First-principles data

When LuRu₂Si₂ in I4/mmm, tetragonal is calculated with GGA-PBEsol, the wavenumber of the lowest-lying optical phonon at the Brillouin zone centre (negative if imaginary) is 107.4 cm⁻¹, the average linear thermal expansion coefficient at 300 K is 6.635 ×10⁻⁶ K⁻¹, the Grüneisen γ(300 K) is 1.478, the Cp (300 K) is 112.20 J/(mol K) and the S_298.15 is 141.55 J/(mol K).